Calculated properties

Calculations on Ir5Y2B2 in R-3m with r2SCAN meta-GGA yield an energy above the convex hull of 0.0 meV per atom, a cohesive energy per atom of 7.06 eV/atom, a D(E_F) of 0.34 per eV per atom, a bare Sommerfeld coefficient of 7.29 mJ/(mol K²), a calculated density of 14.31 g/cm3 and a SOC-corrected formation energy of -0.806 eV/atom. Calculations on L10 NiCo with r2SCAN meta-GGA yield an energy above the convex hull of 12 meV per atom, a cohesive energy per atom of 4.70 eV/atom, a D(E_F) of 0.62 per eV per atom, a bare Sommerfeld coefficient of 2.92 mJ/(mol K²) and a calculated density of 9.19 g/cm3. Calculations on BiAuCa in P6_3mc with r²SCAN+rVV10 yield an energy above the convex hull of 38 meV per atom, a cohesive energy per atom of 3.61 eV/atom, a D(E_F) of 0.05 per eV per atom, a bare Sommerfeld coefficient of 0.33 mJ/(mol K²), a calculated density of 9.62 g/cm3 and a SOC-corrected formation energy of -0.737 eV/atom. With r2SCAN meta-GGA, we obtain for In3PdRh2La3 in P-62m an energy above the convex hull of 6 meV per atom, a cohesive energy per atom of 4.61 eV/atom, a D(E_F) of 0.56 per eV per atom, a bare Sommerfeld coefficient of 11.79 mJ/(mol K²) and a calculated density of 8.43 g/cm3. With r2SCAN meta-GGA, we obtain for Pt2La3Si3 in Cmcm an energy above the convex hull of 20 meV per atom, a cohesive energy per atom of 5.77 eV/atom, a D(E_F) of 0.37 per eV per atom, a bare Sommerfeld coefficient of 7.04 mJ/(mol K²), a calculated density of 7.92 g/cm3 and a SOC-corrected formation energy of -1.119 eV/atom. Calculations on PuCa2SrSe4 in P2/m with r²SCAN+rVV10 yield an energy above the convex hull of 46 meV per atom, a cohesive energy per atom of 4.81 eV/atom, a D(E_F) of 0.26 per eV per atom, a bare Sommerfeld coefficient of 4.96 mJ/(mol K²), a calculated density of 5.59 g/cm3 and a SOC-corrected formation energy of -2.169 eV/atom. With r2SCAN meta-GGA, we obtain for Ga3Ni12Nb in P4/mmm an energy above the convex hull of 0.0 meV per atom, a cohesive energy per atom of 4.72 eV/atom, a D(E_F) of 0.49 per eV per atom, a bare Sommerfeld coefficient of 18.7 mJ/(mol K²) and a calculated density of 9.24 g/cm3. With r2SCAN meta-GGA, we obtain for η-carbide Co3Mo3C an energy above the convex hull of 60 meV per atom, a cohesive energy per atom of 5.52 eV/atom, a D(E_F) of 0.91 per eV per atom, a bare Sommerfeld coefficient of 14.98 mJ/(mol K²) and a calculated density of 9.38 g/cm3.